PBEsol run on GaRu₃ in #221 (remark: without LO-TO splitting) finished: highest zone-center phonon = 226 cm⁻¹